First-principles data

PdTe2 (space group P-3m1) / r2SCAN+rVV10 / unit cell volume (Z = 1): 73.81 Å³
hcp Ni (space group P63/mmc) / PBE / unit-cell volume: 21.85 Å³ / number of atoms in the cell: 2